Simulation summary

With PBEsol, we obtain for trigonal vanadium tin germanide VSnGe (P3_212) a unit cell volume (9 atoms) of 150.0 Å³ and a volume per atom of 16.67 Å³. With PET-OMAD-S (machine-learned potential), we obtain for orthorhombic titanium vanadium tungsten nitride TiV2WN2 (Imm2) a cell volume (12 atoms) of 135.4 Å³.